First-principles data

crystal	space group	theory	result
SrZn2O3	Immm	rigid-ion Morse (force field)	unit-cell volume (12 atoms) 144.9 Å³
cubic MgTiIrCu	F-43m	r²SCAN	conventional cell volume 233.0 Å³; number of formula units Z 4
rhombohedral diiron trisulfide (Fe2S3)	R-3c	GGA-PBEsol	unit cell volume (hexagonal axes) 394.3 Å³; number of formula units Z 6
tetragonal RhCu2Zn4	I4/mmm	r²SCAN	unit-cell volume (Z = 2) 198.8 Å³